{"formula": "glassy silicon lanthanum oxide (La/(Si+La) = 0.27)", "xc": "r2SCAN+rVV10", "remark": "a learned potential made the glass", "density [g/cm³]": 3.571, "Young's modulus E [GPa]": 68.518, "average cation coordination number": 4.746, "average bond length [Å]": 1.967, "formation energy [eV per atom]": -3.199}